[DFT (PBEsol)] Li₃VO₄ [I4̄2m]: lowest zone-centre optic mode frequency (negative when imaginary) = 234.8 cm-1, mean electronic dielectric constant ε_∞ = 3.254, mean long-wavelength refractive index = 1.804, double refraction (n_e − n_o) = -0.003
[PET-OMat-S (machine-learned potential)] Ti₂MoZn [Fm3̄m]: lowest zone-centre optic mode frequency (negative when imaginary) = 160.0 cm-1
[HSEsol] LiSr₂AgO₄ [P4/mmm], -3% strain applied along the [001] axis: lowest zone-centre optic mode frequency (negative when imaginary) = 115.3 cm-1
[DFT (PBEsol)] AcRhH₆ [R3̄m], -1% biaxial strain parallel to (0001): lowest zone-centre optic mode frequency (negative when imaginary) = 88.35 cm-1
[DFT (PBEsol)] Fe2P [I4/mcm]: lowest zone-centre optic mode frequency (negative when imaginary) = 154.4 cm-1
[rVV10] GeSb₂Te₄ [R3m], -1% biaxial strain parallel to (0001): lowest zone-centre optic mode frequency (negative when imaginary) = 32.08 cm-1
[DFT (PBEsol)] HgAlSbTe [R3m]: lowest zone-centre optic mode frequency (negative when imaginary) = 27.49 cm-1
[DFT (PBEsol)] YZn2Ge2 [P-3m1]: lowest zone-centre optic mode frequency (negative when imaginary) = 62.66 cm-1
[SevenNet-0 (machine-learned potential)] CaSnSeO₆ [P312]: lowest zone-centre optic mode frequency (negative when imaginary) = 109.4 cm-1
[PET-MAD-S 1.6+D3(BJ) (machine-learned potential)] ordered BeTe₀.₇₅Se₀.₂₅ [Amm2]: lowest zone-centre optic mode frequency (negative when imaginary) = 22.98 cm-1
[DFT (r2SCAN)] BaMgCu₂V₂O₈ [P3̄]: lowest zone-centre optic mode frequency (negative when imaginary) = 72.58 cm-1
[DFT (r2SCAN)] HfNb₄ [R3̄m]: lowest zone-centre optic mode frequency (negative when imaginary) = 97.20 cm-1
[DFT (PBEsol)] SrLa₂S₂H₄ [I4/mmm]: lowest zone-centre optic mode frequency (negative when imaginary) = 74.83 cm-1, mean electronic dielectric constant ε_∞ = 6.550, mean long-wavelength refractive index = 2.559
[DFT (r2SCAN)] SnSi2 [Imm2]: lowest zone-centre optic mode frequency (negative when imaginary) = 75.09 cm-1, isotropic average of the lattice thermal conductivity tensor at 300 K = 50.29 W m-1 K-1, average lattice thermal conductivity of the isotopically pure crystal at 300 K = 58.81 W m-1 K-1
[hybrid DFT (HSE06)] Zr₄CN₃ [R3̄m]: lowest zone-centre optic mode frequency (negative when imaginary) = 125.0 cm-1
[SevenNet-l3i5+D3(BJ) (machine-learned potential)] LuBiO₂I₂ [P4mm]: lowest zone-centre optic mode frequency (negative when imaginary) = 42.56 cm-1